Task: estimate the PET-OMAD-S (machine-learned potential) result for Cd4SnSe2Te3 (R3m).
Answer: lowest ω$_{opt}$(Γ) (< 0 if imaginary) 31.57 cm-1